Task: estimate the r2SCAN+SOC result for Mo substituting for Zr (14-fold site) in Zr3GeN (Cmcm) (1 in 18).
Answer: substitution energy 1.84 eV

Q: What does r2SCAN give for Co substituting for Pt (next to 5 Al and 7 Pt) in Pt5Al3 (Pbam) (1 in 20)?
A: The substitution energy is 1.07 eV.